Computed values

Calculations on an In substitutional on Ga (In_{Ga}) in wurtzite gallium(III) nitride with DFT-HSE06 yield a magnetic moment (q = 0) of 0 Bohr magnetons.
Calculations on CdGaAsS (Pmn21) with r2SCAN+rVV10 yield a volume of 23.6 A^3/atom.
With DD-RSH-CAM, we obtain for a vacancy on the P sublattice (V_{P}) in BaSi2P2 (P42mc) a (+/0) donor level above the valence band of 0.59 eV, a (+/0) donor level below the conduction band of 0.73 eV, a (0/-) acceptor level above the valence band of 0.84 eV and a (0/-) acceptor level below the conduction band of 0.48 eV.
With r2SCAN+U+rVV10, we obtain for NH4FeBr3 (P1) an electron DOS effective mass of 4.7 m0, an effective density of states for electrons at T = 300 K of 2.5e+20 cm^-3, an energy separation to the next conduction band of the same spin of 0.02 eV, a m*_DOS,h of 24 m0, an effective density of states in the valence band at 300 K of 3e+21 cm^-3 and a VB1–VB2 splitting in the spin channel of the VBM of 0.00 eV.